Simulation summary

## Cd₂GeTe₄(100) surface (P4̄2m)
r2SCAN+rVV10 results
VBM depth below vacuum: 4.81 eV